TiNiPt2 (#123)
functional: DFT (r2SCAN)
conventional cell volume (4 atoms): 55.64 Å³
volume per atom: 13.91 Å³

Ni2AuCu (#123)
functional: hybrid DFT (HSE06)
remark: doubtful
unit-cell volume (Z = 1): 53.92 Å³

MnNi6 (#166)
functional: DFT (PBEsol)
conventional cell volume (hexagonal axes): 217.1 Å³
number of formula units Z: 3
volume per atom: 10.34 Å³

CdNi2 (Pnma)
functional: MACE-MPA-0 (machine-learned potential)
volume of the conventional unit cell (Z = 4): 166.0 Å³
volume per atom: 13.84 Å³

ZnMnO3 (R-3)
functional: hybrid DFT (HSE06)
conventional cell volume (hexagonal axes, Z = 6): 292.5 Å³
volume per atom: 9.750 Å³

GeSi5C5Sn (#156)
functional: GFN1-xTB (tight binding)
volume of the conventional unit cell: 156.5 Å³
number of formula units Z: 1

TaTiVN3 (#143)
functional: PET-OMat-S (machine-learned potential)
conventional cell volume: 125.4 Å³
number of atoms in the cell: 12
volume per atom: 10.45 Å³

Sc4HfN4 (#87)
functional: r2SCAN+rVV10
volume of the conventional unit cell (Z = 2): 229.0 Å³